Calculated properties

Compound	Space group	Theory	Real part of the dielectric function at 633 nm	Im(ε) at 633 nm
Ba2Sc2Ge2O	I4/mmm	r2SCAN+rVV10	4.9	10
terbium ruthenium silicide TbRuSi	Pnma	r2SCAN	4.3	19
BaSrPd2Al4	Amm2	r2SCAN	-4.1	8.6
CaY4Bi5 intermetallic	Immm	r2SCAN+rVV10	5.1	8.8
Th2Re2Si2C	C2/m	r2SCAN	12	19
PdSb3	Im-3	r2SCAN+rVV10	-1.7	27
yttrium rhodium germanide Y2RhGe2	P4/mbm	r2SCAN	9.1	15
lanthanum scandium zinc oxide La2ScZnO	P4/mmm	r2SCAN	-2.7	25
Mg3Pt4Sn intermetallic	I4/mmm	r2SCAN	-4.9	15
FeNiAs	P4/nmm	r2SCAN	0.65	21
Y4PdIn12 intermetallic	Im-3m	r2SCAN	-12	31
YZr2Zn3	P4/mmm	r2SCAN	6.6	23
TiVMo2 intermetallic	P4/mmm	r2SCAN	-1.2	24
V6CrFe2 intermetallic	P-3m1	r2SCAN	-1.3	29
barium copper germanide BaCuGe	P213	r2SCAN	7.3	16
YMgAl4 intermetallic	Immm	r2SCAN	-8.1	38
BaNi6B4	P-3m1	r2SCAN	0.81	14
Sc4InAlN2	P-6m2	r2SCAN	3.2	13
Zr5In3Se	P63/mcm	r2SCAN	2.0	18
LaYMgGa intermetallic	F-43m	r2SCAN	2.6	27
Ta2Pt9Zn intermetallic	P4/mmm	r2SCAN	16	33
Ni3SiB	C2/m	r2SCAN	0.29	21
Zr2ZnGa2	Fdd2	r2SCAN	2.4	17
strontium rhodium zirconium oxide Sr2RhZrO6	Fm-3m	r2SCAN	4.7	0.28
scandium hafnium palladium silicide ScHfPd4Si2	Amm2	r2SCAN	3.4	19
Pt2Te	P63/mmc	r2SCAN	-12	25